DFT results

Calculations on CsTlMnCl₆ (F4̄3m, cubic) with PBE+U yield a unit-cell volume of 1135 Å³, a number of formula units Z of 4 and a volume per atom of 31.52 Å³.
With r²SCAN+rVV10, we obtain for CaB₂HfO₆ (R3̄c, rhombohedral) a unit cell volume (hexagonal axes) of 673.6 Å³, a number of formula units Z of 6 and a volume per atom of 11.23 Å³.
Calculations on In₃Al₂AsN₂P₂ (Cm, monoclinic) with HSE06 yield a unit cell volume of 382.9 Å³ and a number of atoms in the cell of 20.
Calculations on YScGaN₃ (P3m1, trigonal) with PET-OMAD-S (machine-learned potential) yield a conventional cell volume (Z = 1) of 69.43 Å³ and a volume per atom of 11.57 Å³.